Calculated properties

With r2SCAN + SOC, we obtain for AlNi14Sb in P4/mmm, No. 123 an anisotropy field of 1.1 T, a hardness parameter κ of 1.06, a theoretical maximum energy product of 49 kJ/m³ and a spin part of the magnetisation of 0.50 T.